Calculated properties

We ran r2SCAN on ThIrSi3 (space group I4mm) and found that its relative increase in electrical resistivity with temperature at 300 K is 0.38 % per K, its ρ(77 K) is 5.9 micro-ohm cm, its lowest 8 nm nanowire resistivity among the three axes at 300 K is 48 micro-ohm cm, its current-weighted average electron MFP ⟨ℓ⟩ at 300 K is 5.6 nm, its τ_Drude (300 K) is 8.4 fs and its electronic thermal conductivity κ_e at 300 K estimated using the Wiedemann-Franz law is 18 W/m·K.
When YbIn2P2 (ytterbium indium phosphide) (space group R-3m) is calculated with HSE06, the computed E_g is 0.55 eV.
When Heusler Pt2ScSn is calculated with r2SCAN, the density is 12.98 g cm⁻³, the energy relative to competing phases is 97 meV/atom, the cohesive energy per atom is 5.59 eV per atom and the N(E_F) is 0.47 per eV per atom.
When the Ti-W-Co-Cu compound TiWCoCu (space group Pmmm) is calculated with vdW-DF3-opt2, the cell volume per atom is 13.1 Å³/atom.
When the Fe-Pd-Pt compound FePd14Pt (space group Amm2) is calculated with r2SCAN, the total magnetic moment per atom is 0.58 Bohr magnetons per atom.
We ran HSE06 + spin-orbit coupling on AgHg2AlS4 (silver mercury aluminum sulfide) (space group I-42m) and found that its σ_a/τ (undoped, 900 K) is 0.00088 ×10¹⁸ per Ω m s and its relaxation-time-normalized electrical conductivity of the undoped crystal parallel to the c axis at 900 K is 0.00081 ×10¹⁸ per Ω m s.
When Ag2GeP2 (space group I-42d) is calculated with HSE06 + spin-orbit coupling, the σ_a/τ (undoped, 300 K) is 0.025 ×10¹⁸ per Ω m s, the σ_a/τ (undoped, 600 K) is 0.38 ×10¹⁸ per Ω m s, the σ_a/τ (undoped, 900 K) is 1.2 ×10¹⁸ per Ω m s, the relaxation-time-normalized electrical conductivity of the undoped crystal parallel to the c axis at 300 K is 0.033 ×10¹⁸ per Ω m s, the relaxation-time-normalized electrical conductivity of the undoped crystal parallel to the c axis at 600 K is 0.43 ×10¹⁸ per Ω m s and the relaxation-time-normalized electrical conductivity of the undoped crystal parallel to the c axis at 900 K is 1.2 ×10¹⁸ per Ω m s.
We ran r2SCAN shifted to the HSE06 gap on CsOs(PO4)2 (space group P-3) and found that its ordinary index n_o at 589 nm (E ⊥ c) is 2.02 and its RI at 589 nm (along c) is 1.93.
When Co3Cr3O16Sb2 (space group P1) is calculated with r2SCAN+U, the total magnetic moment per atom is 0.29 Bohr magnetons per atom.
When the (310) surface of Ti3Pt (space group Pm-3n) is calculated with r2SCAN, the E_vac − E_F is 3.86 eV.
We ran r2SCAN with HSE06 band edges on V3Si on Si(001) (remark: this method failed its lab check) and found that its E_c − E_F at the interface is 0.45 eV and its E_F − E_v at the interface is 0.66 eV.
When Ni2SeTaTe (space group Pnma) is calculated with r2SCAN+rVV10, the Ni–Se nearest-neighbor distance is 2.35 Å, the Ni–Te nearest-neighbor distance is 2.53 Å and the Ta–Se nearest-neighbor distance is 2.65 Å.
We ran r2SCAN+rVV10 on delafossite PtCoO2(0001) on a C49 ZrSi2(021) substrate and found that its ideal work of separation is 5.83 J/m², its closest atomic contact across the interface is 2.19 Å and its work function difference (PtCoO2 minus ZrSi2) is 0.44 eV.
When Cu2ZnTeO6 (space group C2/c) is calculated with r2SCAN+U, the energy above the ground-state hull is 48 meV/atom, the density is 5.50 g cm⁻³ and the formation enthalpy with spin-orbit coupling is -1.115 eV per atom.
When the point defect Sn_In in In2S2Se2Zn (space group P1) (site 1a at 0.5 0.49 0.0) is calculated with r2SCAN+rVV10 with HSE06 band edges (remark: further charges may be stable), the number of singly occupied orbitals in the +1 charge state is 0.00 and the number of singly occupied orbitals in the 0 charge state is 1.
We ran r2SCAN+U+rVV10 on In3TiBr6 (indium titanium bromide) (space group P21/c) and found that its energy above the ground-state hull is 23 meV/atom and its density is 4.61 g cm⁻³.
We ran r2SCAN on the Ta-W compound Ta3W (space group P4/mmm) and found that its K_0 is 229 GPa.
We ran r2SCAN+rVV10 on LiCu2TaSe4 (lithium copper tantalum selenide) (space group P-42m) and found that its electron effective mass for density of states calculations is 1.6 mₑ, its effective conduction band density of states (300 K) is 5.1e+19 per cm³, its spacing of the two lowest CBs is 0.72 eV, its hole effective mass m_h* is 0.81 mₑ, its density of states effective mass of holes is 2.1 mₑ and its N_V (300 K) is 7.8e+19 per cm³.
We ran HSE06 on vanadyl phosphate (space group P4/nmm) and found that its computed E_g is 2.98 eV.
We ran HSE06 on K2ScPaTe4 (space group P2/m) and found that its computed E_g is 0.00 eV.
When CsPbPdCl6 (cesium lead palladium chloride) (space group C2) is calculated with r2SCAN+rVV10 shifted to the HSE06 gap, the refractive index (589 nm, 8° from c) is 2.05, the n (E ∥ b, λ = 589 nm) is 2.08 and the n(589 nm) nearly ⊥ bc is 2.09.
We ran r2SCAN on CuZnPdO4 (copper zinc palladium oxide) (space group Imma) and found that its rate of change of the band gap with pressure is -5.3 meV/GPa, its computed slope of E_g versus the natural logarithm of volume is 0.89 eV, its computed a_V (lowest direct gap) is 0.52 eV, its logarithmic derivative of the magnetic moment with respect to volume is 0.02 and its bulk modulus is 168 GPa.
We ran r2SCAN with HSE06 band edges on S vacancy in SrCuScSe2S (space group Cmcm) (remark: further charges may be stable) and found that its zero-phonon line energy E_ZPL for capture of a hole by the defect with charge +1 is 0.81 eV, its E_rel (h⁺ capture at q = +1) is 0.41 eV, its average vibrational quantum for hole capture by a center of charge +1 is 20 meV, its lower bound on the electron–phonon coupling strength (Huang–Rhys S) for hole capture at defect charge +1 is 20.8, its classical barrier ΔE_b for non-radiative hole capture in the +1 charge state is 0.10 eV and its peak emission energy E_em for hole capture at charge +1 (if radiative) is 0.40 eV.
When C on Al's site next to N on O's site in α-Al2O3 (space group R-3c) is calculated with HSE06 (remark: C_Al–N_O(-4) has rearranged away from the named sites; C_Al–N_O(-4) may not be converged; the host may rearrange around C_Al–N_O(-4); the host may rearrange around C_Al(-3)), the E_bind (energy released on pairing) for C_Al^3- + N_O^- → (C_Al-N_O)^4- is -0.43 eV.